BaCd2 [Imma] was studied in r2SCAN+rVV10, where its volume of the unit cell equals 371.5 Å³ and its number of formula units Z equals 4.

Cs<sub>2</sub>K<sub>2</sub>BeAs<sub>2</sub> [R-3m, rhombohedral] was studied in r2SCAN+rVV10, where its unit cell volume (hexagonal axes) equals 794.6 Å³ and its number of formula units Z equals 3.

Within PET-MAD-S 1.6 (machine-learned potential), ScRhCuAu [Pmmm] is found to have a unit cell volume of 60.99 Å³ and a number of atoms in the cell of 4.

LiZrRhSn [F-43m, cubic] was studied in M06-SX, where its conventional cell volume equals 265.6 Å³, its number of atoms in the cell equals 16 and its volume per atom equals 16.60 Å³.

Within GGA-PBE, B4SbP3 [P-43m] is found to have a cell volume V (8 atoms) of 105.9 Å³ and a volume per atom of 13.24 Å³.

Within r²SCAN, ErVO3 [Pnma] is found to have a conventional cell volume of 219.8 Å³ and a number of formula units Z of 4.

Within HSE, SrZrP<sub>2</sub>O<sub>8</sub> [P-3m1, trigonal] is found to have a unit cell volume of 170.2 Å³ and a number of formula units Z of 1.

Within r²SCAN, Al<sub>5</sub>BP<sub>6</sub> [Cm, monoclinic] is found to have a unit cell volume (Z = 2) of 453.2 Å³ and a volume per atom of 18.88 Å³.

Within PET-OMat-S (machine-learned potential), Ag<sub>4</sub>Au<sub>4</sub>Al [Cm, monoclinic] is found to have a conventional cell volume of 315.6 Å³ and a number of formula units Z of 2.

Within PET-OMat-S (machine-learned potential), PbSiO<sub>4</sub> [Cmmm, orthorhombic] is found to have a unit-cell volume (Z = 2) of 133.8 Å³.

Within r2SCAN+rVV10, RhBO<sub>3</sub> [R-3c, rhombohedral] is found to have a unit cell volume (hexagonal axes, 30 atoms) of 267.9 Å³.

Within DFT-LDA, InZn3GaSe6 [R3m] is found to have a unit cell volume (hexagonal axes) of 759.6 Å³, a number of atoms in the cell of 33 and a volume per atom of 23.02 Å³.

In<sub>3</sub>Al<sub>2</sub>P<sub>5</sub> [C2, monoclinic] was studied in HSE, where its unit cell volume equals 467.3 Å³ and its number of formula units Z equals 2.

PtNiGe<sub>2</sub> [P2<sub>1</sub>/m, monoclinic] was studied in MACE-MPA-0 (machine-learned potential), where its cell volume V equals 123.3 Å³ and its number of atoms in the cell equals 8.

Within GGA-PBE, MgHg<sub>2</sub>Se<sub>2</sub>S [Cmc2<sub>1</sub>, orthorhombic] is found to have a conventional cell volume (Z = 4) of 671.0 Å³.

Ti (titanium) [Fm-3m, cubic] was studied in MEAM (force field), where its unit-cell volume (4 atoms) equals 70.61 Å³.